First-principles data

r2SCAN+rVV10 gives rhombohedral Al1 Bi1 O3 (space group R$\bar{3}$) (at 300 K) a median phonon group velocity (heat-carrying modes, minimum-κ direction) of 1.9 km/s and a median lifetime of the phonons responsible for heat conduction along the hardest heat-flow direction of 140 ps.
r2SCAN predicts that triclinic Cu1 Nd2 O14 S2 Te2 (space group P$\bar{1}$) (at 300 K) has a median v$_{g}$ of heat-carrying phonons of 2.3 km/s and a median phonon scattering time for heat-carrying modes of 7.9 ps.